Crystal	Symmetry	Theory	Result
trigonal Na2Tl2V2O7	P-3	r2SCAN	unit cell volume 199.9 Å³; number of formula units Z 1; volume per atom 15.38 Å³
tetragonal BaAgPb6	P4/mmm	r2SCAN	unit cell volume 269.2 Å³; number of formula units Z 1
TaW3	Cmmm	SevenNet-0 (machine-learned potential)	unit cell volume 133.4 Å³; number of atoms in the cell 8; volume per atom 16.68 Å³
Bi	C2/m	PBEsol	unit cell volume 130.9 Å³; number of atoms in the cell 4
orthorhombic HfZr3Co2	Fmm2	r2SCAN	unit cell volume 442.8 Å³; number of formula units Z 4
orthorhombic Sr2GeO4	Ama2	mBEEF	cell volume (Z = 4) 445.0 Å³
monoclinic Hg2MgZn3S6	Cm	PBEsol	conventional cell volume (24 atoms) 520.8 Å³; volume per atom 21.70 Å³
rhombohedral ZrNi4Cd	R-3m	r2SCAN	unit cell volume (hexagonal axes) 485.3 Å³; number of atoms in the cell 36; volume per atom 13.48 Å³